compound; space group; functional; result
Pt₇AlSn₂; I4/mmm, No. 139; r2SCAN; "electrons per atom (filled shells, Pt 5d) 9.0; band centre from the Fermi level (filled shells, Pt 5d) -3.29 eV; electrons per atom (filled shells, Al 3p) 2.1; band centre from the Fermi level (filled shells, Al 3p) -4.96 eV; electrons per atom (filled shells, Sn 5s) 1.4; band centre from the Fermi level (filled shells, Sn 5s) -8.14 eV"
Ba₃CrSn₂O₉; C2/m, No. 12; r²SCAN+U; "electrons per atom (filled shells, Sn 5p) 0.9; band centre from the valence band top (filled shells, Sn 5p) -4.32 eV; electrons per atom (filled shells, O 2p) 5.2; band centre from the valence band top (filled shells, O 2p) -2.14 eV"
YRh₁₂B₆; R-3m, No. 166; r2SCAN; "electrons per atom (filled shells, Y 4d) 1.7; band centre from the Fermi level (filled shells, Y 4d) -2.59 eV; electrons per atom (filled shells, Rh 4d) 8.1; band centre from the Fermi level (filled shells, Rh 4d) -3.21 eV; electrons per atom (filled shells, B 2p) 2.4; band centre from the Fermi level (filled shells, B 2p) -4.53 eV"
Ba₂Ca₆Ir; Fm-3m, No. 225; r2SCAN; "electrons per atom (filled shells, Ba 5p) 6.0; band centre from the Fermi level (filled shells, Ba 5p) -14.58 eV; electrons per atom (filled shells, Ir 5d) 8.9; band centre from the Fermi level (filled shells, Ir 5d) -2.08 eV"
Mg₂NiIn; P6₃/mmc, No. 194; r2SCAN; "electrons per atom (filled shells, Ni 3d) 9.0; band centre from the Fermi level (filled shells, Ni 3d) -1.52 eV; electrons per atom (filled shells, In 5s) 1.5; band centre from the Fermi level (filled shells, In 5s) -5.78 eV; electrons per atom (filled shells, In 5p) 3.1; band centre from the Fermi level (filled shells, In 5p) -2.63 eV"
CsLi₂I₂Cl; Cmcm, No. 63; r²SCAN+rVV10; "electrons per atom (filled shells, Cs 5p) 6.0; band centre from the valence band top (filled shells, Cs 5p) -7.13 eV; electrons per atom (filled shells, I 5p) 5.7; band centre from the valence band top (filled shells, I 5p) -0.84 eV; electrons per atom (filled shells, Cl 3p) 5.8; band centre from the valence band top (filled shells, Cl 3p) -2.73 eV"
BaIn3; Cmcm; r2SCAN; "electrons per atom (filled shells, Ba 5p) 5.9; band centre from the Fermi level (filled shells, Ba 5p) -14.19 eV; electrons per atom (filled shells, In 5s) 1.3; band centre from the Fermi level (filled shells, In 5s) -5.44 eV; electrons per atom (filled shells, In 5p) 2.2; band centre from the Fermi level (filled shells, In 5p) -2.72 eV"
K6HgF8; R-3; r2SCAN; "electrons per atom (filled shells, K 3p) 6.0; band centre from the valence band top (filled shells, K 3p) -10.41 eV; electrons per atom (filled shells, Hg 5d) 9.9; band centre from the valence band top (filled shells, Hg 5d) -3.73 eV; electrons per atom (filled shells, F 2p) 5.8; band centre from the valence band top (filled shells, F 2p) -1.16 eV"